First-principles data

Formula & Space group & Theory & Remark & Result \\
\hline
Li$_{3}$TiFe$_{4}$O$_{8}$ (lithium titanium iron oxide) & P-1 & PBE+U & another spin order may be lower & total magnetic moment 0.99 μB per formula unit \\
LiMnCl$_{3}$ (lithium manganese chloride) & R-3 & r2SCAN+U & - & magnetic moment 0.00 μB/formula unit \\
Ag$_{2}$Hg$_{4}$Ni$_{3}$F$_{30}$ (silver mercury nickel fluoride) & P-1 & r2SCAN+rVV10 & - & magnetic moment 0.00 μB per formula unit \\
TiAg5 & P4/mmm & r2SCAN & another spin order may be lower & magnetic moment 1.38 μB per formula unit \\
intermetallic MgNbSn & P4/nmm & PBE & - & net magnetic moment 0.00 μB per formula unit \\
FeGaN$_{2}$ (iron gallium nitride) & I-42d & r2SCAN & - & total spin moment per formula unit 0.00 μB \\
intermetallic Hf$_{2}$V$_{3}$Cr & R-3m & r2SCAN & - & total spin moment 1.99 μB per formula unit \\
LaMn$_{2}$AsF$_{4}$ & R3m & r2SCAN+U & the magnetic order is undecided & magnetic moment 9.67 μB/formula unit \\
AgF$_{2}$ (silver fluoride) & I4$_{1}$/a & r2SCAN & - & net moment per formula unit 0.00 μB \\
intermetallic YFe$_{2}$ & Fd-3m & PBEsol+SOC & - & total magnetization 2.88 μB per formula unit \\
AgCuHgSiS4 & I-4 & r2SCAN & - & net magnetic moment 0.00 μB/formula unit \\
Pr2Fe2O3Se2 & I4/mmm & r2SCAN & other calculations of this phase find no net moment & total spin moment 11.99 μB per formula unit \\
TiSe$_{3}$ (titanium selenide) & P2$_{1}$/m & r2SCAN & - & net moment per formula unit 0.00 μB \\
MoWFe2As4 & Pm & LDA & another spin order may be lower & net magnetic moment 4.08 μB per formula unit \\
Ta$_{2}$Cr$_{2}$AlC$_{3}$ (tantalum chromium aluminum carbide) & P6$_{3}$/mmc & LDA & another spin order may be lower & net moment 0.57 μB/formula unit \\
Cs$_{4}$NaBiSe (cesium sodium bismuth selenide) & R3m & HSE06 & - & total spin moment per formula unit 0.00 μB \\
HgZn3S4 & P-43m & r2SCAN+rVV10 & - & magnetic moment 0.00 μB/formula unit \\
FeIr3Al4 & I4/mmm & r2SCAN & - & net moment 0.00 μB/formula unit \\
half-Heusler MnPtSn & - & optB88-vdW & - & total spin moment 3.63 μB per formula unit \\
AgHg$_{2}$SbI$_{2}$ & I-42d & r2SCAN & - & magnetic moment 0.00 μB per formula unit \\
AuTl2Br & I4/mcm & r2SCAN+rVV10 & - & magnetic moment per formula unit 0.00 μB \\
TiVCN & P3m1 & TPSS & another spin order may be lower & magnetic moment 0.75 μB/formula unit \\
CuMn(CO$_{3}$)$_{2}$ & P-1 & r2SCAN+U & - & total spin moment 4.0 μB per formula unit \\
FeMoF6 & P2/c & r2SCAN+U & - & total spin moment 0.00 μB per formula unit \\
AgTiV$_{2}$O$_{6}$ (silver titanium vanadium oxide) & Cm & r2SCAN & another spin order may be lower & M$_{tot}$ per f.u. 3.0 μB \\
intermetallic Mn$_{3}$Al & Fm-3m & PBE & not the ground state; doubtful: the run may have ended in a false, metastable or unconverged electronic or spin state & total magnetic moment 2.83 μB per formula unit \\
Cr$_{3}$RhS$_{6}$ (chromium rhodium sulfide) & P-1 & PBE & - & total spin moment 0.00 μB/formula unit \\
GeO$_{2}$ & I-4m2 & r2SCAN+rVV10 & - & net magnetic moment 0.00 μB/formula unit \\
intermetallic Ti$_{4}$CoPd & P4/mmm & r2SCAN & - & magnetic moment per formula unit 0.57 μB \\
CdSb-type ZnAs & - & HSEsol & - & magnetic moment 0.00 μB per formula unit \\
intermetallic FePd$_{3}$Co$_{3}$Al & P-4m2 & PBEsol & another spin order may be lower & net magnetic moment 8.19 μB per formula unit \\
LaThTe$_{6}$ (lanthanum thorium telluride) & Amm2 & r2SCAN & - & net moment 0.00 μB/formula unit \\